Calculated properties

Within r²SCAN, Ba2 Mn1 O3 (Immm, no. 71) is found to have a lowest optical phonon at the zone centre (negative if imaginary) of 93.90 cm⁻¹.

Within r²SCAN, Sn4As3 on AlGaN2(000-1) is found to have an interface energy of 1.53 J/m².

Within PET-OMat-S (machine-learned potential), LaScCo4Ni2C2 (I4/mmm) is found to have a bulk modulus of 171 GPa.

Within r²SCAN, Al1 As1 C2 W4 (P-6m2, no. 187) is found to have a density of states within about 0.2 eV of the Fermi level of 0.578 states/eV per atom.

Within GGA-PBEsol, Ga7 Pt2 Sc1 (I4/mmm, no. 139) ((110)-plane biaxial strain: +1.2%) is found to have a density of states within about 0.2 eV of the Fermi level of 0.273 states/eV per atom and a mean in-plane stress, positive in tension of 1.748 GPa.

Within r²SCAN, C49-TiSi2(010)/Si0.5Ge0.5(001) contact with Ru replacing Ti at the interface (1.62×10¹⁴ cm⁻²) (remark: an idealized interface; this method failed its lab check) is found to have an electron barrier of 0.37 eV and a hole barrier of 0.22 eV.

Within r²SCAN, spinel LiCo2O4 is found to have a largest atomic moment of 0.37 μB, a magnetisation of 0.19 T, a size of the spin polarisation at Fermi level of 100 % and a lead of parallel spins over the best other order of 9 meV per magnetic atom.

Within r²SCAN, the Ga1 Rh1 Ru1 Ti1 (110) surface (F-43m, no. 216) (terminated by Ga1 Rh1 Ru1 Ti1 over Ga1 Rh1 Ru1 Ti1) is found to have an outer atoms move out from slab middle (Ti) of -0.06 Å, an outer atoms move out from slab middle (Ru) of -0.11 Å, an outer atoms move out from slab middle (Rh) of -0.10 Å and an outer atoms move out from slab middle (Ga) of 0.17 Å.